DFT results

According to CHGNet 0.3.0 (machine-learned potential), CsCl-type GaCo has a conventional cell volume of 23.95 Å³, a number of atoms in the cell of 2 and a volume per atom of 11.97 Å³.

At the DFT-r2SCAN level, trigonal Al2YScO6 (P-3m1) shows a unit cell volume of 110.5 Å³ and a number of atoms in the cell of 10.

According to r²SCAN+rVV10, RbLi4Sb4 (Immm) has a cell volume (18 atoms) of 432.2 Å³.

According to r²SCAN+U, rhombohedral MnNiCa2O6 (R3) has a volume of the unit cell (hexagonal axes, Z = 3) of 340.8 Å³.

According to DFT-PBEsol, cubic Pt2Gd (Fd-3m) has a unit cell volume (24 atoms) of 441.2 Å³.

At the DFT-r2SCAN level, tetragonal ordered Ba0.5Sr0.5TaO3 (P4/mmm) shows a cell volume of 134.5 Å³, a number of atoms in the cell of 10 and a volume per atom of 13.45 Å³.

At the DFT-r2SCAN level, FeB-type zirconium monosilicide shows a unit-cell volume of 141.3 Å³ and a number of formula units Z of 4.

At the vdW-DF-C09 level, L12 Rh3V shows a cell volume V of 53.40 Å³ and a number of atoms in the cell of 4.

According to BLYP, orthorhombic Pb5STe2Se2 (Imm2) has a unit cell volume of 703.3 Å³ and a number of formula units Z of 2.

At the DFT-PBEsol level, Mo3In (P4/mmm) shows a unit cell volume of 66.61 Å³ and a number of formula units Z of 1.

At the r²SCAN+U level, triclinic trivanadium pentoxide (P-1) shows a cell volume V of 164.8 Å³ and a number of atoms in the cell of 16.

According to r²SCAN+U, LiV2O5 (Cmc21) has a unit cell volume of 400.3 Å³, a number of formula units Z of 4 and a volume per atom of 12.51 Å³.

According to DFT-r2SCAN, cubic Ir2ZnSe4 (Fd-3m) has a cell volume V (56 atoms) of 1158 Å³.

According to SevenNet-l3i5 (machine-learned potential), cubic rubidium hexafluorogermanate has a unit cell volume of 662.5 Å³ and a number of atoms in the cell of 36.

At the DFT-r2SCAN level, PbCuOTe (P4/nmm) shows a unit cell volume of 178.8 Å³ and a number of formula units Z of 2.

At the DFT (LDA) level, alpha-titanium shows a unit cell volume of 32.40 Å³ and a number of atoms in the cell of 2.

At the DFT (LDA) level, hexagonal OsNBr (P-6m2) shows a conventional cell volume (Z = 2) of 84.37 Å³ and a volume per atom of 14.06 Å³.

At the DFT (LDA) level, monoclinic La8Sb3As2S3 (C2/m) shows a cell volume V (32 atoms) of 911.5 Å³.

According to r²SCAN+rVV10, β-AuSe (C2/m) has a volume of the unit cell of 187.4 Å³ and a number of formula units Z of 4.

At the revTPSS level, trigonal ordered AlP0.5As0.5 (P3m1) shows a volume of the conventional unit cell of 86.99 Å³ and a number of atoms in the cell of 4.

At the DFT-PBEsol level, anatase IrO2 (I41/amd) shows a cell volume V of 143.7 Å³ and a number of atoms in the cell of 12.

According to r²SCAN+rVV10, Sr(NH3)2Cl2 (C2/m) has a volume of the unit cell of 335.5 Å³ and a number of formula units Z of 2.

At the HISS level, cubic Al4RhCu3 (Im-3m) shows a cell volume V of 208.8 Å³, a number of formula units Z of 2 and a volume per atom of 13.05 Å³.

According to DFT-PBE, trigonal WMoCO (P3m1) has a unit cell volume (4 atoms) of 49.27 Å³.